Calculated properties

DFT (r2SCAN) run on RbUTaO6 (space group Imma) finished: conduction-band effective mass along b = 9.2 m_e
r²SCAN+rVV10 run on orthorhombic Ba1 K4 P2 S8 (space group Ibam) finished: electron effective mass along the c axis = 1.3 m_e, a-axis electron effective mass = 4.8 m_e, conduction-band effective mass along b = 25 m_e
r²SCAN+U run on monoclinic Co1 F5 Ga1 (space group C2/c) finished: electron effective mass at 5° from the normal to the ab plane = 4.5 m_e, conduction-band effective mass along b = 4.7 m_e, me* (5° from [100]) = 5.5 m_e
r²SCAN+rVV10 run on tetragonal Cl4 Rb1 Sn1 Tl1 (space group I4mm) finished: electron effective mass in the ab plane = 0.23 m_e
DFT (r2SCAN) run on monoclinic Cd1 Cs1 O4 P1 (space group P21) finished: conduction-band effective mass along b = 0.49 m_e, me* (20° from [100]) = 0.50 m_e, electron effective mass at 20° from the normal to the ab plane = 0.54 m_e
DFT (r2SCAN) run on RbLaMo2O8 (space group P4/nnc) finished: electron effective mass in the ab plane = 5.6 m_e, electron effective mass along the c axis = 5.8 m_e
DFT (r2SCAN) run on Na2HF (space group R-3m) finished: electron effective mass in the ab plane = 0.68 m_e, electron effective mass along the c axis = 0.40 m_e
r²SCAN+rVV10 run on orthorhombic C16H16O7 (space group Fdd2) finished: electron effective mass along the c axis = 2.4 m_e, conduction-band effective mass along b = 3.6 m_e, a-axis electron effective mass = 7.2 m_e